Simulation summary

r2SCAN+rVV10 run on Hf2VS3Se3 (space group R3) finished: density of states within about 0.2 eV of the Fermi level = 0.321 states/eV per atom, spin polarisation near the Fermi level = 75.60 %, largest spin moment on one atom = 1.371 μB
r2SCAN+SOC run on RuRh2Pd(11-20) (space group #166), 6.7 Å thick layer (remark: doubtful) finished: density of states within about 0.2 eV of the Fermi level = 1.401 states/eV per atom